* trigonal Cl2 Si1 Y2 (#164): r²SCAN+rVV10 vibrational contribution to the entropy at 50 K 13.0 J/(mol K), vibrational contribution to the entropy at 100 K 50.5 J/(mol K), vibrational contribution to the entropy at 200 K 115.5 J/(mol K), vibrational contribution to the entropy at 298 K 160.5 J/(mol K), vibrational contribution to the entropy at 600 K 244.5 J/(mol K), vibrational contribution to the entropy at 1000 K 307.5 J/(mol K)
* rhombohedral copper magnesium chromium sulfide Cu2MgCr4S8 (#166): r2SCAN vibrational contribution to the entropy at 50 K 26 J/(mol K), vibrational contribution to the entropy at 100 K 98 J/(mol K), vibrational contribution to the entropy at 200 K 258 J/(mol K), vibrational contribution to the entropy at 298 K 382 J/(mol K), vibrational contribution to the entropy at 600 K 628 J/(mol K), vibrational contribution to the entropy at 1000 K 816 J/(mol K)
* orthorhombic yttrium magnesium gallium sulfide YMgGaS4 (#74): r2SCAN vibrational contribution to the entropy at 50 K 15.4 J/(mol K), vibrational contribution to the entropy at 100 K 56.7 J/(mol K), vibrational contribution to the entropy at 200 K 137.9 J/(mol K), vibrational contribution to the entropy at 298 K 198.1 J/(mol K), vibrational contribution to the entropy at 600 K 314.3 J/(mol K), vibrational contribution to the entropy at 1000 K 401.8 J/(mol K)
* orthorhombic lanthanum copper hafnium nitride LaCuHf2N4 (#63): r2SCAN vibrational contribution to the entropy at 50 K 15.2 J/(mol K), vibrational contribution to the entropy at 100 K 53.6 J/(mol K), vibrational contribution to the entropy at 200 K 127.2 J/(mol K), vibrational contribution to the entropy at 298 K 185.6 J/(mol K), vibrational contribution to the entropy at 600 K 309.6 J/(mol K), vibrational contribution to the entropy at 1000 K 407.2 J/(mol K)
* CaZn2As2 (P-3m1): r2SCAN vibrational contribution to the entropy at 50 K 18.5 J/(mol K), vibrational contribution to the entropy at 100 K 61.5 J/(mol K), vibrational contribution to the entropy at 200 K 131.5 J/(mol K), vibrational contribution to the entropy at 298 K 177.5 J/(mol K), vibrational contribution to the entropy at 600 K 262.5 J/(mol K), vibrational contribution to the entropy at 1000 K 326.0 J/(mol K)
* CuAu2F8 (P21/c): r2SCAN vibrational contribution to the entropy at 50 K 38 J/(mol K), vibrational contribution to the entropy at 100 K 101 J/(mol K), vibrational contribution to the entropy at 200 K 212 J/(mol K), vibrational contribution to the entropy at 298 K 298 J/(mol K), vibrational contribution to the entropy at 600 K 471 J/(mol K), vibrational contribution to the entropy at 1000 K 606 J/(mol K)
* trigonal In1 Sb2 Se3 (#164): r²SCAN+rVV10 vibrational contribution to the entropy at 50 K 51.0 J/(mol K), vibrational contribution to the entropy at 100 K 118.2 J/(mol K), vibrational contribution to the entropy at 200 K 208.8 J/(mol K), vibrational contribution to the entropy at 298 K 266.4 J/(mol K), vibrational contribution to the entropy at 600 K 369.0 J/(mol K), vibrational contribution to the entropy at 1000 K 445.2 J/(mol K)
* chondrodite Mg5Si2O8F2: r2SCAN vibrational contribution to the entropy at 50 K 5 J/(mol K), vibrational contribution to the entropy at 100 K 36 J/(mol K), vibrational contribution to the entropy at 200 K 141 J/(mol K), vibrational contribution to the entropy at 298 K 243 J/(mol K), vibrational contribution to the entropy at 600 K 483 J/(mol K), vibrational contribution to the entropy at 1000 K 685 J/(mol K)
* trigonal manganese indium molybdenum fluoride MnInMoF6 (#163): r²SCAN+U vibrational contribution to the entropy at 50 K 46.8 J/(mol K), vibrational contribution to the entropy at 100 K 107.1 J/(mol K), vibrational contribution to the entropy at 200 K 207.9 J/(mol K), vibrational contribution to the entropy at 298 K 282.6 J/(mol K), vibrational contribution to the entropy at 600 K 428.4 J/(mol K), vibrational contribution to the entropy at 1000 K 540.9 J/(mol K)
* orthorhombic strontium lanthanum gallium oxide SrLaGa3O7 (#35): r2SCAN vibrational contribution to the entropy at 50 K 24 J/(mol K), vibrational contribution to the entropy at 100 K 79 J/(mol K), vibrational contribution to the entropy at 200 K 185 J/(mol K), vibrational contribution to the entropy at 298 K 270 J/(mol K), vibrational contribution to the entropy at 600 K 451 J/(mol K), vibrational contribution to the entropy at 1000 K 596 J/(mol K)
* rhombohedral Mg2 S1 Te1 (#160): r²SCAN+rVV10 vibrational contribution to the entropy at 50 K 16.8 J/(mol K), vibrational contribution to the entropy at 100 K 44.0 J/(mol K), vibrational contribution to the entropy at 200 K 92.0 J/(mol K), vibrational contribution to the entropy at 298 K 126.8 J/(mol K), vibrational contribution to the entropy at 600 K 193.2 J/(mol K), vibrational contribution to the entropy at 1000 K 243.2 J/(mol K)
* orthorhombic Mn1 O3 Si1 (#60): r²SCAN+U vibrational contribution to the entropy at 50 K 5.5 J/(mol K), vibrational contribution to the entropy at 100 K 21.0 J/(mol K), vibrational contribution to the entropy at 200 K 56.0 J/(mol K), vibrational contribution to the entropy at 298 K 86.5 J/(mol K), vibrational contribution to the entropy at 600 K 155.5 J/(mol K), vibrational contribution to the entropy at 1000 K 214.5 J/(mol K); vs experimental value: Mn1 O3 Si1 (rhodonite, P-1): standard entropy 100.5 J/(mol K) (298.15 K)
* rhombohedral magnesium nickel titanium oxide MgNiTi2O6 (#146): r²SCAN+U vibrational contribution to the entropy at 50 K 4 J/(mol K), vibrational contribution to the entropy at 100 K 24 J/(mol K), vibrational contribution to the entropy at 200 K 91 J/(mol K), vibrational contribution to the entropy at 298 K 156 J/(mol K), vibrational contribution to the entropy at 600 K 303 J/(mol K), vibrational contribution to the entropy at 1000 K 423 J/(mol K)
* CaBr2·6H2O (P321): r²SCAN+rVV10 vibrational contribution to the entropy at 50 K 36 J/(mol K), vibrational contribution to the entropy at 100 K 107 J/(mol K), vibrational contribution to the entropy at 200 K 244 J/(mol K), vibrational contribution to the entropy at 298 K 351 J/(mol K), vibrational contribution to the entropy at 600 K 586 J/(mol K), vibrational contribution to the entropy at 1000 K 783 J/(mol K); vs experimental value: standard entropy 98 cal/(mol K) for CaBr2(H2O)6 (298 K)
* monoclinic Ni3(PO4)2·8H2O (#12): r²SCAN+U+rVV10 vibrational contribution to the entropy at 50 K 18 J/(mol K), vibrational contribution to the entropy at 100 K 85 J/(mol K), vibrational contribution to the entropy at 200 K 255 J/(mol K), vibrational contribution to the entropy at 298 K 414 J/(mol K), vibrational contribution to the entropy at 600 K 803 J/(mol K), vibrational contribution to the entropy at 1000 K 1162 J/(mol K)
* trigonal magnesium nickel tantalum oxide Mg2Ni2Ta2O9 (#165): r²SCAN+U vibrational contribution to the entropy at 50 K 12 J/(mol K), vibrational contribution to the entropy at 100 K 54 J/(mol K), vibrational contribution to the entropy at 200 K 164 J/(mol K), vibrational contribution to the entropy at 298 K 264 J/(mol K), vibrational contribution to the entropy at 600 K 486 J/(mol K), vibrational contribution to the entropy at 1000 K 668 J/(mol K)
* MgFeGaO4 (Imma): r²SCAN+U vibrational contribution to the entropy at 50 K 3.5 J/(mol K), vibrational contribution to the entropy at 100 K 18.9 J/(mol K), vibrational contribution to the entropy at 200 K 66.5 J/(mol K), vibrational contribution to the entropy at 298 K 112.7 J/(mol K), vibrational contribution to the entropy at 600 K 216.3 J/(mol K), vibrational contribution to the entropy at 1000 K 301.0 J/(mol K)
* Ca4SiP4 (P42/nmc): r2SCAN vibrational contribution to the entropy at 50 K 14.4 J/(mol K), vibrational contribution to the entropy at 100 K 65.7 J/(mol K), vibrational contribution to the entropy at 200 K 170.1 J/(mol K), vibrational contribution to the entropy at 298 K 246.6 J/(mol K), vibrational contribution to the entropy at 600 K 395.1 J/(mol K), vibrational contribution to the entropy at 1000 K 507.6 J/(mol K)
* triclinic Cu1 Dy2 O14 S2 Te2 (#2): r2SCAN vibrational contribution to the entropy at 50 K 36 J/(mol K), vibrational contribution to the entropy at 100 K 122 J/(mol K), vibrational contribution to the entropy at 200 K 286 J/(mol K), vibrational contribution to the entropy at 298 K 420 J/(mol K), vibrational contribution to the entropy at 600 K 716 J/(mol K), vibrational contribution to the entropy at 1000 K 964 J/(mol K)
* monoclinic gallium aluminum nitride GaAl7N8 (#8): r2SCAN vibrational contribution to the entropy at 50 K 3 J/(mol K), vibrational contribution to the entropy at 100 K 21 J/(mol K), vibrational contribution to the entropy at 200 K 90 J/(mol K), vibrational contribution to the entropy at 298 K 170 J/(mol K), vibrational contribution to the entropy at 600 K 381 J/(mol K), vibrational contribution to the entropy at 1000 K 568 J/(mol K)
* monoclinic calcium hafnium titanium oxide Ca2HfTiO6 (#14): r2SCAN vibrational contribution to the entropy at 50 K 9 J/(mol K), vibrational contribution to the entropy at 100 K 44 J/(mol K), vibrational contribution to the entropy at 200 K 126 J/(mol K), vibrational contribution to the entropy at 298 K 198 J/(mol K), vibrational contribution to the entropy at 600 K 351 J/(mol K), vibrational contribution to the entropy at 1000 K 473 J/(mol K)
* tetragonal chromium zirconium tantalum oxide CrZrTaO6 (#102): r²SCAN+U vibrational contribution to the entropy at 50 K 9.0 J/(mol K), vibrational contribution to the entropy at 100 K 35.1 J/(mol K), vibrational contribution to the entropy at 200 K 99.9 J/(mol K), vibrational contribution to the entropy at 298 K 159.3 J/(mol K), vibrational contribution to the entropy at 600 K 291.6 J/(mol K), vibrational contribution to the entropy at 1000 K 400.5 J/(mol K)
* tetragonal As1 Cu1 Ge1 Zr1 (#129): r2SCAN vibrational contribution to the entropy at 50 K 9.6 J/(mol K), vibrational contribution to the entropy at 100 K 40.0 J/(mol K), vibrational contribution to the entropy at 200 K 93.6 J/(mol K), vibrational contribution to the entropy at 298 K 130.4 J/(mol K), vibrational contribution to the entropy at 600 K 198.0 J/(mol K), vibrational contribution to the entropy at 1000 K 248.4 J/(mol K)
* Heusler ScCo2Sn: r2SCAN vibrational contribution to the entropy at 50 K 6.4 J/(mol K), vibrational contribution to the entropy at 100 K 32.4 J/(mol K), vibrational contribution to the entropy at 200 K 82.8 J/(mol K), vibrational contribution to the entropy at 298 K 118.4 J/(mol K), vibrational contribution to the entropy at 600 K 185.2 J/(mol K), vibrational contribution to the entropy at 1000 K 235.6 J/(mol K)